First-principles data

| crystal | symmetry | system | method | remark | result |
|---|---|---|---|---|---|
| Zn₃BeS₄ | I4̄2m | sulfur diffusing interstitially, path: the easiest | HSE06 on a learned potential's paths | - | migration barrier 0.40 eV |
| Cu₂In₂TeS₃ | C2 | - | r²SCAN with spin–orbit coupling | The undoped crystal's own electrons and holes change the coefficient by 10 μV/K or more up to 10¹⁹ per cm³ at 600 K and up to 10²⁰ at 900 K, and the second set's often at heavier doping and lower temperature too. Those values, of which some even have their sign reversed, hang on the gap, and on giving electrons and holes the same relaxation time. r2SCAN usually makes a gap too narrow. HSE06 gives these bands a gap of 1.01 eV | undoped Seebeck coefficient with scattering by density of states (300 K) -513 μV/K; undoped Seebeck coefficient with scattering by density of states (600 K) -228 μV/K; undoped Seebeck coefficient with scattering by density of states (900 K) -142 μV/K |
| 1T-TaS₂ | P3̄m1 | ε_biax = +2.4% in the (0001) plane | r²SCAN+D3(BJ) | - | strain normal to the (0001) plane -1.089 % |
| Y₆RuRh₅ | Cmmm | - | DFT (r2SCAN) | - | mean Bader charge (Y) 1.60 e; mean Bader charge (Ru) -1.60 e; mean Bader charge (Rh) -1.59 e |
| AlTaO₄ | C2/m | substitutional silicon impurity at the aluminum site (Si_Al), growth conditions most conducive to defect formation | r²SCAN with HSE06 band edges | further charges may be stable | formation energy with Fermi level at valence band top (charge +1) -3.14 eV; formation energy with Fermi level at valence band top (charge 0) 1.83 eV |
| Pt₄IrSe₄ | P2₁/c | (304̄) slab | DFT (r2SCAN) | perhaps lowered by a distortion | surface energy 0.73 J/m² |
| LaY₁₅O₂₄ | C2 | - | DFT (r2SCAN) | - | electrons per atom (filled shells, O 2p) 4.9; band centre from the valence band top (filled shells, O 2p) -1.35 eV |
| RbTlV₂Cl₈ | R3̄ | - | r²SCAN+U+rVV10 shifted to the HSE06 gap | - | onset of direct absorption at 1 per μm 3.42 eV; theoretical onset above band gap 0.03 eV; onset of direct absorption at 10 per μm 3.55 eV; direct absorption at 589 nm 0.00 per μm; efficiency of an ideal solar cell 0.5 μm thick by direct absorption 1.6 % |
| FeGa | Cmcm | - | HSE12 | not the ground state | lowest optical phonon at the zone centre (negative if imaginary) 39.41 cm⁻¹ |
| Ti₂Ru₃Sb₂ | R3m | - | DFT (r2SCAN) | - | electronic permittivity 24.5; ionic permittivity 23.6; refractive index 4.95; birefringence 0.075; reflectance below the gap 0.441; electronic polarisability 24.9 Å³ per formula unit |
| CuC₂N₃ | Cmcm | - | TPSS | - | mean electron mass 0.44 electron masses |
| Y2Ag2Zn | P4/mbm | - | DFT (r2SCAN) | - | nearest neighbours (Ag–Ag) 2.77 Å; nearest neighbours (Y–Ag) 2.89 Å; nearest neighbours (Ag–Zn) 2.99 Å |
| Pd₂SnS₃ | P3̄m1 | - | DFT (r2SCAN) | - | net moment 0.10 μB per atom |
| CsBaTeF | P4/nmm | - | PET-MAD-S 1.6+D3(BJ) (machine-learned potential) | - | energy of formation -2.44 eV per atom |
| La₃RuPd₂ | P4/mmm | - | DFT (r2SCAN) | - | resistivity times mean free path along worst axis 19.8 ×10⁻¹⁶ Ω m² |
| YbCN2 | Pnma | - | r²SCAN shifted to the HSE06 gap with spin–orbit coupling | - | theoretical onset above band gap 0.09 eV; onset of direct absorption at 10 per μm 2.24 eV; direct absorption at 589 nm 0.00 per μm; efficiency of an ideal solar cell 0.5 μm thick by direct absorption 18.8 % |
| PS2 | P-3m1 | - | DFT (LDA) | - | bulk modulus 55 GPa |
| Sr₂AlTaO₆ | P4/mmm | - | DFT (r2SCAN) | has imaginary modes; without LO-TO splitting | top optical phonon 783 cm⁻¹ |
| Sc₂NbNi₉ | P4/mmm | - | DFT (r2SCAN) | - | resistivity times mean free path along worst axis 26.9 ×10⁻¹⁶ Ω m²; spin polarisation of current 3 % |
| AgV(SO4)2 | R-3 | - | r²SCAN+U | - | other spins edge below the valence band top 0.81 eV; other spins edge above the conduction band bottom 1.27 eV |
| C₁₀H₁₀Cl₆N₂O₂U | P1̄ | - | r²SCAN+rVV10 | - | field gradient Vzz (O) 0.38 ×10²¹ V/m²; field gradient's asymmetry (O) 0.15; quadrupole coupling size (O) 0.235 MHz; highest NQR line (O) 0.070 MHz |
| Ca₂Rh₅Ga₂Si | P4/mbm | - | DFT (r2SCAN) | - | permittivity at 633 nm (ε1) 2.6; permittivity at 633 nm (ε2) 16 |
| InGaTe₂ | P6₃mc | - | hybrid DFT (HSE06) | - | theoretical least direct gap 0.86 eV; theoretical band gap with spin-orbit coupling 0.76 eV |
| Ba₅Au₄In | P4/mmm | - | DFT (r2SCAN) | - | mean Bader charge (Ba) 1.21 e; mean Bader charge (Au) -1.23 e; mean Bader charge (In) -1.10 e |